Calculated properties

compound	space group	system	method	remark	result
CePaN2Se	I4mm	-	r2SCAN	-	magnetic moment 0.20 μB/atom
K2AlH5	P4/mmm	-	PBEsol	-	calculated smallest direct gap 2.567 eV
Mg4Pd2CuAg	R-3m	-	r2SCAN	-	colour CIELAB (L*) 84; colour CIELAB (a*) 15; colour CIELAB (b*) 1; colour CIELAB (C*) 15
La2Rh2O7	Fd-3m	-	r2SCAN	-	magnetic moment 0.18 μB/atom
V6PtIn	Pm-3	-	r2SCAN	-	sizes of spin moments (with spin-orbit coupling, V) 0.88 μB
glassy Ge0.17Te0.63Se0.2	-	-	r²SCAN+rVV10	a learned potential made the glass; its conductivities tend to be high	Cahill-Pohl minimum thermal conductivity at 300 K 0.23 W/(m K); Cahill-Pohl minimum thermal conductivity at high temperature 0.23 W/(m K); longitudinal speed of sound 2.13 km/s; transverse speed of sound 1.17 km/s
PrAsS	Pnma	-	r2SCAN	metallic, and in good metals electrons carry most of the heat	bulk over shear modulus 1.55; longitudinal sound speed 5.04 km/s; transverse sound speed 2.96 km/s; mean sound speed 3.28 km/s; Debye temperature 342 K; minimum lattice thermal conductivity 0.75 W/(m K)
MgCo4Ga3	R-3m	-	r2SCAN	-	elastic constant (C11) 273 GPa; elastic constant (C12) 73.0 GPa; elastic constant (C13) 53.6 GPa; elastic constant (C33) 294 GPa; elastic constant (C44) 80.8 GPa; elastic constant (C14) -21.3 GPa
AlInGa2O4F4	Amm2	-	LDA	-	energy of mixing from AlGa3O4F4 and AlIn3O4F4 in the P3m1 structure 23.06 meV/atom
Pt5Au	P-62m	-	LDA	-	density of states within about 0.2 eV of the Fermi level 1.715 states/eV per atom
BiGaO3	Cm	-	LDA	doubtful; without LO-TO splitting	highest zone-center phonon 639 cm-1
MnV(P2O7)2	P1	-	r²SCAN+U and HSE06	signs depend on the cell's orientation	piezoelectric stress coefficient (e21) -0.08 C/m²; piezoelectric stress coefficient (e22) -0.14 C/m²; piezoelectric stress coefficient (e23) 0.00 C/m²; piezoelectric stress coefficient (e24) -0.22 C/m²; piezoelectric stress coefficient (e25) 0.01 C/m²; piezoelectric stress coefficient (e26) 0.06 C/m²
Cu4MoO5	Cm	-	r2SCAN	-	magnetic moment 0.00 μB/atom
Ba2Mg2As3	C2/m	-	r²SCAN + SOC	The undoped crystal's own electrons and holes change the coefficient by 10 μV/K or more up to 10¹⁸ per cm³ at 600 K and up to 10¹⁹ at 900 K, and the second set's often at heavier doping and lower temperature too. Those values hang on the gap, and on giving electrons and holes the same relaxation time. r2SCAN usually makes a gap too narrow	undoped conductivity over relaxation time (best conducting, 300 K) 7.1e-05 ×10¹⁸ per Ω m s; undoped conductivity over relaxation time (best conducting, 600 K) 0.054 ×10¹⁸ per Ω m s; undoped conductivity over relaxation time (best conducting, 900 K) 0.56 ×10¹⁸ per Ω m s; undoped conductivity over relaxation time (second, 300 K) 3.1e-05 ×10¹⁸ per Ω m s; undoped conductivity over relaxation time (second, 600 K) 0.021 ×10¹⁸ per Ω m s; undoped conductivity over relaxation time (second, 900 K) 0.19 ×10¹⁸ per Ω m s
FrCoTiOF5	Imma	-	r²SCAN+U	-	magnetic moment 0.00 μB/atom
Al7Te10	R32	-	r²SCAN+rVV10	-	mean Bader basin volume (Al) 8.9 Å³; mean Bader basin volume (Te) 47.9 Å³
KSrTiBr6	Cc	-	r²SCAN+U+rVV10	-	electron density of states mass 8.8 m_e; effective density of conduction states at 300 K 6.5e+20 per cm³; distance to the next conduction band of its spin 0.00 eV; distance to the conduction bottom of the other spin 0.67 eV; hole mass 12 m_e; hole density of states mass 5.5 m_e
B2 RhAl	Pm-3m	-	r2SCAN	-	mean linear thermal expansion (100 K) 4.2 ppm/K; mean linear thermal expansion (200 K) 7.5 ppm/K; mean linear thermal expansion (300 K) 8.6 ppm/K; mean linear thermal expansion (400 K) 9.1 ppm/K; mean linear thermal expansion (500 K) 9.3 ppm/K; mean linear thermal expansion (700 K) 9.6 ppm/K
Zr2RhZn2In6	P4/mmm	-	r2SCAN	-	formation energy -0.38 eV/atom
Cu4Sn	I4/m	(001)-plane biaxial strain: +1.6%	mBEEF	-	volume 13.4 Å³/atom
LaMn2GeC	Cmcm	-	r2SCAN	-	volume 16.9 Å³/atom
Ti0.031Si0.969C	F-43m	randomly mixed alloy	r2SCAN	-	formation energy -0.28 eV/atom
BaNiCuSi	P-6m2	-	r2SCAN	-	volume 20.4 Å³/atom
YAsS4	P-1	at 300 K	r²SCAN+rVV10	-	median speed (heat carriers along the best direction) 1.8 km/s; median lifetime (heat carriers along the best direction) 14 ps
Sr2ScCrO6	C2/m	-	r²SCAN+U	-	magnetic moment 0.10 μB/atom
Mn2FeTaO6	R3	-	derived from the RPA on the spins' coupling (on r²SCAN+U's orbitals)	-	lead of the best antiparallel order over parallel spins by the RPA 59 meV per magnetic atom
Mg2TeSe	I-42d	free carriers (electrons)	HSE06 + SOC	-	highest power factor over relaxation time (300 K) 4.9 ×10¹⁰ W/(m K² s); highest power factor over relaxation time (600 K) 16 ×10¹⁰ W/(m K² s); highest power factor over relaxation time (900 K) 31 ×10¹⁰ W/(m K² s)
Rh2CuInB	P4/mmm	-	r2SCAN	-	unscreened plasma energy of free electrons 4.63 eV; least unscreened plasma energy over polarisations 3.97 eV; lowest plasmon 14.56 eV; sunlight absorbed by an opaque piece 50 %; daylight through a 10 nm film 29 %; width of hyperbolic range 0.00 eV
Si5As6O25	R3	neutral oxygen vacancy, in the oxygen-rich limit	r2SCAN	-	formation energy 1.79 eV
Ag2NiSnF8	P2/m	119Sn Mössbauer spectrum	r2SCAN	-	isomer shift against CaSnO3 or SnO2 (Sn) -0.17 mm/s; quadrupole splitting (Sn) -0.65 mm/s; field gradient Vzz (Sn) 7.80 ×10²¹ V/m²; field gradient's asymmetry (Sn) 0.28
Co3O2F4	P-1	-	HSE06	-	calculated band gap 1.44 eV
CH3CeO7S	P41	-	r²SCAN+U	-	mean Bader charge (Ce) 2.36 e; mean Bader charge (H) 0.46 e; mean Bader charge (C) 1.69 e; mean Bader charge (S) 4.11 e; mean Bader charge (O) -1.36 e